Within DFT (PBEsol), Au2In2SnSb in P-4m2 is found to have a volume of the unit cell (6 atoms) of 146.3 Å³.
CoGe2TeO6 in Fm-3m was studied in PET-OMat-S (machine-learned potential), where its volume of the unit cell (40 atoms) equals 493.6 Å³.
B2 PdMg was studied in DFT (PBE), where its unit cell volume equals 32.31 Å³ and its number of atoms in the cell equals 2.
Within DFT (PBE), ordered Ge0.1875Si0.8125 in Cm is found to have a cell volume of 674.5 Å³ and a number of atoms in the cell of 32.